{"compound": "orthorhombic KPdRbSe2", "space_group": "No. 44", "method": "r2SCAN+rVV10", "energy above hull [meV/atom]": 6, "cohesive energy [eV/atom]": 3.36, "density [g/cm³]": 4.66}
{"compound": "monoclinic CaO6Se2Tl2", "space_group": "No. 12", "method": "r2SCAN+rVV10", "energy above hull [meV/atom]": 38, "cohesive energy [eV/atom]": 4.10, "density [g/cm³]": 6.11, "formation energy with spin-orbit coupling [eV/atom]": -1.391}
{"compound": "tetragonal Cl4Cs2Hg2Mn", "space_group": "No. 139", "method": "r2SCAN+rVV10", "energy above hull [meV/atom]": 86, "cohesive energy [eV/atom]": 2.87, "density [g/cm³]": 5.34, "formation energy with spin-orbit coupling [eV/atom]": -1.547}
{"compound": "SiAsH", "space_group": "Pm", "method": "r2SCAN+rVV10", "energy above hull [meV/atom]": 29, "cohesive energy [eV/atom]": 3.45, "density [g/cm³]": 3.32}
{"compound": "tetragonal Cl5K4Tl", "space_group": "No. 87", "method": "r2SCAN+rVV10", "energy above hull [meV/atom]": 7, "cohesive energy [eV/atom]": 3.33, "density [g/cm³]": 2.91, "formation energy with spin-orbit coupling [eV/atom]": -2.048}
{"compound": "orthorhombic Al2FeO8Te", "space_group": "No. 65", "method": "r2SCAN+U", "energy above hull [meV/atom]": 90, "density [g/cm³]": 5.33, "formation energy with spin-orbit coupling [eV/atom]": -2.118}
{"compound": "triclinic C7H8N2O4S", "space_group": "No. 2", "method": "r2SCAN+rVV10", "energy above hull [meV/atom]": 376, "cohesive energy [eV/atom]": 4.65, "density [g/cm³]": 1.72}
{"compound": "tetragonal MgO6OsRh", "space_group": "No. 102", "method": "DFT (r2SCAN)", "energy above hull [meV/atom]": 6, "cohesive energy [eV/atom]": 5.08, "density [g/cm³]": 7.21, "formation energy with spin-orbit coupling [eV/atom]": -1.490}
{"compound": "orthorhombic Br4I2Tl2V", "space_group": "No. 71", "method": "r2SCAN+U+rVV10", "energy above hull [meV/atom]": 79, "density [g/cm³]": 5.94, "formation energy with spin-orbit coupling [eV/atom]": -0.727}
{"compound": "CuSn2TeS3", "space_group": "R-3m", "method": "r2SCAN+rVV10", "energy above hull [meV/atom]": 51, "cohesive energy [eV/atom]": 3.63, "density [g/cm³]": 5.17, "formation energy with spin-orbit coupling [eV/atom]": -0.365}
{"compound": "trigonal CoMnO6W", "space_group": "No. 163", "method": "r2SCAN+U", "energy above hull [meV/atom]": 59, "density [g/cm³]": 6.90}
{"compound": "triclinic C8H8N2O", "space_group": "No. 2", "method": "r2SCAN+rVV10", "energy above hull [meV/atom]": 171, "cohesive energy [eV/atom]": 5.04, "density [g/cm³]": 1.47}
{"compound": "BaMnTcO6", "space_group": "P312", "method": "r2SCAN+U", "energy above hull [meV/atom]": 68, "density [g/cm³]": 5.00}
{"compound": "C28H20CoN8O12", "space_group": "C2", "method": "r2SCAN+rVV10", "energy above hull [meV/atom]": 407, "cohesive energy [eV/atom]": 5.09, "density [g/cm³]": 1.69}
{"compound": "CsCuBeS2", "space_group": "Cmme", "method": "DFT (r2SCAN)", "energy above hull [meV/atom]": 17, "cohesive energy [eV/atom]": 3.87, "density [g/cm³]": 3.98}
{"compound": "rhombohedral Cs3CuRb2Sb2", "space_group": "No. 166", "method": "r2SCAN+rVV10", "energy above hull [meV/atom]": 38, "cohesive energy [eV/atom]": 2.19, "density [g/cm³]": 4.35, "formation energy with spin-orbit coupling [eV/atom]": -0.477}